DFT results

| Compound | Space group | System | measured | Theory | Remark | Result |
|---|---|---|---|---|---|---|
| Ti5N2 | #15 | - | - | PBEsol+DMFT at 600 K with a fixed double counting | - | DMFT magnetic-ion character of the band-edge states (lesser of the two edge values, 0 if there is no gap or a broad band defines it) 0.00 %; electronic heat capacity coefficient by DMFT 11.69 mJ/(mol K²) |
| Al4N3P | #8 | - | - | r²SCAN | - | lowest zone-center optical phonon frequency (negative if imaginary) 160.6 cm-1; average linear CTE at 300 K 3.845 ×10⁻⁶ K⁻¹; overall Grueneisen parameter (T = 300 K) 0.810; isobaric heat capacity at 300 K 137.20 J/(mol K); absolute entropy at 298.15 K 105.92 J/(mol K) |
| AlB2-type TiB2 | P6/mmm | - | Sommerfeld coefficient 1.401 mJ/(mol K²) | PBEsol+DMFT | - | Sommerfeld parameter γ 1.068 mJ/(mol K²) |
| La2MnPd4Ge3 | #115 | - | - | r²SCAN | - | E_hull 40 meV/atom; cohesion energy 4.74 eV/atom; N(EF) 0.46 per eV per atom; γ_band 10.7 mJ/(mol K²); crystallographic density Dx 8.29 g/cc |
| Y2Ag3 | #139 | - | - | r²SCAN | - | E_hull 18 meV/atom; cohesion energy 3.67 eV/atom; N(EF) 0.63 per eV per atom; γ_band 7.45 mJ/(mol K²); crystallographic density Dx 7.45 g/cc |
| Na3Ba7Pd2 | #65 | - | - | r²SCAN | - | E_hull 21 meV/atom; cohesion energy 2.37 eV/atom; N(EF) 0.74 per eV per atom; γ_band 21.1 mJ/(mol K²); crystallographic density Dx 3.34 g/cc |
| Au7Ga2 with Pb on 1 of 6 Ga sites | - | - | - | r²SCAN | it fails the test of stability | volume change on formation from the elements -3.64 %; formation energy (E_form) -0.0545 eV/atom; E(compound) − E(competing phases) 0.0333 eV/atom |
| TiMnCo2Ir2Ga2 | #115 | - | - | r²SCAN | - | E_hull 0.0 meV/atom; cohesion energy 5.25 eV/atom; N(EF) 0.21 per eV per atom; γ_band 4.08 mJ/(mol K²); crystallographic density Dx 11.74 g/cc; SOC-corrected formation energy -0.576 eV/atom |
| Hf2Ti3Ni2 | C2/m | - | - | r²SCAN | - | E_hull 70 meV/atom; cohesion energy 5.37 eV/atom; N(EF) 0.67 per eV per atom; γ_band 11.06 mJ/(mol K²); crystallographic density Dx 8.77 g/cc; SOC-corrected formation energy -0.218 eV/atom |
| BaV2O2F8 | P-1 | - | - | r2SCAN+rVV10 | - | S_vib at 50 K 29 J/(mol K); S_vib at 100 K 92 J/(mol K); S_vib at 200 K 212 J/(mol K); S_vib at 298 K 307 J/(mol K); S_vib at 600 K 503 J/(mol K); S_vib at 1000 K 660 J/(mol K) |
| Ti4C3Si | Pmm2 | - | - | PBEsol+DMFT | - | Sommerfeld parameter γ 8.296 mJ/(mol K²) |
| WFe5Al4 | #123 | - | - | PBEsol+DMFT | - | Sommerfeld parameter γ 49.57 mJ/(mol K²) |
| TiSiO4 | Cmmm | - | - | r²SCAN | - | average linear CTE at 300 K 4.972 ×10⁻⁶ K⁻¹; overall Grueneisen parameter (T = 300 K) 1.324; isobaric heat capacity at 300 K 99.00 J/(mol K); absolute entropy at 298.15 K 72.00 J/(mol K) |
| CrFeIr2 | #47 | +2% biaxial strain parallel to (001) | - | PBEsol+DMFT | - | Sommerfeld parameter γ 39.232 mJ/(mol K²) |
| YbCr2Si2 | #139 | - | - | r²SCAN | - | E_hull 0.0 meV/atom; cohesion energy 4.12 eV/atom; N(EF) 0.98 per eV per atom; γ_band 11.55 mJ/(mol K²); crystallographic density Dx 6.54 g/cc; SOC-corrected formation energy -0.467 eV/atom |
| KCuSbI6 | #5 | - | - | r2SCAN+U+rVV10 | - | E_hull 86 meV/atom; N(EF) 0.35 per eV per atom; γ_band 7.38 mJ/(mol K²); crystallographic density Dx 4.43 g/cc; SOC-corrected formation energy -0.540 eV/atom |
| CuAuIn2S4 | Fmm2 | - | - | r²SCAN | - | S_vib at 50 K 52.0 J/(mol K); S_vib at 100 K 117.6 J/(mol K); S_vib at 200 K 217.6 J/(mol K); S_vib at 298 K 288.0 J/(mol K); S_vib at 600 K 421.6 J/(mol K); S_vib at 1000 K 522.4 J/(mol K) |
| Co2PtSe4 | #227 | - | - | r²SCAN | - | E_hull 61 meV/atom; cohesion energy 3.92 eV/atom; N(EF) 0.43 per eV per atom; γ_band 7.07 mJ/(mol K²); crystallographic density Dx 8.26 g/cc; SOC-corrected formation energy -0.301 eV/atom |
| FeAuAs4 | P2/m | - | - | PBEsol+DMFT | - | Sommerfeld parameter γ 7.788 mJ/(mol K²) |
| Ni5Ge(100) surface | #65 | 5.3 Å thin film | - | PBEsol+DMFT | - | Sommerfeld parameter γ 80.40 mJ/(mol K²) |
| PdAu2(11-20) surface | #166 | 8.5 Å thin film | - | PBEsol+DMFT | doubtful: the k-mesh, or the interpolation on it, may be too coarse | Sommerfeld parameter γ 3.129 mJ/(mol K²) |
| Cu2Au4Al | I4/mmm | - | - | r²SCAN | - | E_hull 22 meV/atom; cohesion energy 3.74 eV/atom; N(EF) 0.30 per eV per atom; γ_band 4.90 mJ/(mol K²); crystallographic density Dx 13.65 g/cc; SOC-corrected formation energy -0.164 eV/atom |
| RhIr2Te6 | #12 | - | - | r²SCAN | - | E_hull 2 meV/atom; cohesion energy 4.09 eV/atom; N(EF) 0.21 per eV per atom; γ_band 4.41 mJ/(mol K²); crystallographic density Dx 9.53 g/cc; SOC-corrected formation energy -0.370 eV/atom |
| In2Ga5 | #12 | - | - | r²SCAN | - | cohesion energy 2.67 eV/atom; N(EF) 0.35 per eV per atom; γ_band 5.81 mJ/(mol K²); crystallographic density Dx 6.51 g/cc |
| La4ZnSi3 | #25 | - | - | r²SCAN | - | E_hull 34 meV/atom; cohesion energy 4.59 eV/atom; N(EF) 0.50 per eV per atom; γ_band 9.36 mJ/(mol K²); crystallographic density Dx 5.53 g/cc |
| V2Zn | #69 | - | - | r²SCAN | - | cohesion energy 3.67 eV/atom; N(EF) 0.70 per eV per atom; γ_band 4.95 mJ/(mol K²); crystallographic density Dx 6.92 g/cc |
| ScPd3Sn | Cmcm | - | - | ab initio molecular dynamics (r2SCAN, at a learned potential's melting point) | - | latent heat of fusion (AIMD) 87.0 kJ/mol; ΔV_fus/V_solid 6.3 %; solid-phase volume Vs at the calculated Tm (AIMD) 17.99 Å3/atom; melt density from ab initio molecular dynamics at the calculated melting temperature 8.39 g/cc; average atomic diffusion coefficient in the melt at the calculated melting point (AIMD) 1.1 10⁻⁵ cm²/s; electronic density of states at the Fermi energy, N(EF), in the molten state at the predicted melting temperature (ab initio MD) 0.46 per eV and atom |
| Ti3Ag | #129 | - | - | r²SCAN | - | E_hull 59 meV/atom; cohesion energy 4.20 eV/atom; N(EF) 1.04 per eV per atom; γ_band 9.80 mJ/(mol K²); crystallographic density Dx 6.06 g/cc |
| amorphous In13Si20Te67 | - | - | - | r2SCAN+rVV10 | a learned potential made the glass | S_vib at T = 300 K 5.35 k_B per atom; vibrational zero-point energy 25.7 meV/atom |
| LiLa2Ir4Ge3 | #115 | - | - | r²SCAN | - | E_hull 0.0 meV/atom; cohesion energy 5.77 eV/atom; N(EF) 0.47 per eV per atom; γ_band 11.0 mJ/(mol K²); crystallographic density Dx 11.47 g/cc; SOC-corrected formation energy -0.799 eV/atom |
| ordered Ba0.5Sr0.5Sn3 | #187 | - | - | r²SCAN | - | E_hull 56 meV/atom; cohesion energy 3.36 eV/atom; N(EF) 0.37 per eV per atom; γ_band 3.52 mJ/(mol K²); crystallographic density Dx 6.26 g/cc; SOC-corrected formation energy -0.432 eV/atom |
| Pd2Pt3Au | #12 | - | - | r²SCAN | - | E_hull 44 meV/atom; cohesion energy 4.79 eV/atom; N(EF) 1.53 per eV per atom; γ_band 21.60 mJ/(mol K²); crystallographic density Dx 17.77 g/cc; SOC-corrected formation energy -0.025 eV/atom |